Computed values

We ran r2SCAN on hexagonal Sc5MgSn3 in P6_3/mcm and found that its magnetic ordering temperature in the mean-field approximation is 611 K, its TCW is 611 K and its magnon band width is 457 meV.